DFT results

Calculations on rhombohedral KNbO3 (R3m) (+0.5% uniaxial strain along [1-100]) with GGA-PBEsol (remark: doubtful: the cells may differ in a second way, such as a distortion that only some of them made, so their differences needn't come from the stated change) yield a wavenumber of the lowest-lying optical phonon at the Brillouin zone centre (negative if imaginary) of 176.7 1/cm, a κ_l,avg (300 K) of 8.271 W/(m K), a κ_L perpendicular to c at room temperature of 8.062 W/(m K), a κ_ph ∥ c at room temperature of 8.689 W/(m K) and a directionally averaged lattice thermal conductivity at room temperature without isotope scattering of 8.316 W/(m K). As measured, unstrained KNbO3 (orthorhombic, Amm2) has a thermal conductivity of 4 W/(m K).
Calculations on orthorhombic Pb₄GeTe₅ (Immm, orthorhombic) with GGA-PBEsol yield a wavenumber of the lowest-lying optical phonon at the Brillouin zone centre (negative if imaginary) of -88.64 1/cm.
Calculations on tetragonal SbB₃As₄ (P-4m2, tetragonal) with PET-MAD-S 1.6 (machine-learned potential) yield a wavenumber of the lowest-lying optical phonon at the Brillouin zone centre (negative if imaginary) of -72.76 1/cm.
Calculations on tetragonal RuRh₄Al₅ (P4/mmm, tetragonal) with HSE yield a wavenumber of the lowest-lying optical phonon at the Brillouin zone centre (negative if imaginary) of 80.73 1/cm.
Calculations on tetragonal CuAlSnTe₄ (I-4, tetragonal) with AM05 yield a wavenumber of the lowest-lying optical phonon at the Brillouin zone centre (negative if imaginary) of 51.29 1/cm.
Calculations on rhombohedral Ga₇PAs₆ (R3m, rhombohedral) with r²SCAN yield a wavenumber of the lowest-lying optical phonon at the Brillouin zone centre (negative if imaginary) of 37.37 1/cm, a κ_l,avg (300 K) of 33.07 W/(m K), a κ_L perpendicular to c at room temperature of 35.51 W/(m K), a κ_ph ∥ c at room temperature of 28.21 W/(m K) and a directionally averaged lattice thermal conductivity at room temperature without isotope scattering of 33.81 W/(m K).
With r²SCAN, we obtain for zinc orthosilicate phase II (at 6 gigapascals) a wavenumber of the lowest-lying optical phonon at the Brillouin zone centre (negative if imaginary) of 91.06 1/cm, a mean clamped-ion dielectric constant of 3.211, a long-wavelength index of refraction (isotropic average) of 1.792 and an extraordinary minus ordinary refractive index of -0.021. Experimentally, Zn2SiO4 (phase not stated) at ambient pressure has a size of the birefringence of 0.009 (at 589 nm, biaxial form). Experimentally, Zn2SiO4 (willemite, R-3) at ambient pressure has a refractive index of 1.691 (at 589 nm).
With r²SCAN, we obtain for CaHg (Cmcm) (on the lattice of CaZn) a wavenumber of the lowest-lying optical phonon at the Brillouin zone centre (negative if imaginary) of 50.76 1/cm.
Calculations on V3GaO6 (R3) with MACE-MPA-0 (machine-learned potential) yield a wavenumber of the lowest-lying optical phonon at the Brillouin zone centre (negative if imaginary) of 139.0 1/cm.
Calculations on tetragonal In₃CuCl₄ (I-42m, tetragonal) with PET-OMat-S (machine-learned potential) yield a wavenumber of the lowest-lying optical phonon at the Brillouin zone centre (negative if imaginary) of -42.36 1/cm.
With PET-OMAD-S (machine-learned potential), we obtain for rhombohedral In₆AlAs₇ (R3m, rhombohedral) a wavenumber of the lowest-lying optical phonon at the Brillouin zone centre (negative if imaginary) of 24.42 1/cm.
Calculations on trigonal Ga₆N₂P₃As (P3m1, trigonal) (under biaxial strain of +3% in the (0001) plane) with MACE-MPA-0 (machine-learned potential) yield a wavenumber of the lowest-lying optical phonon at the Brillouin zone centre (negative if imaginary) of 41.25 1/cm.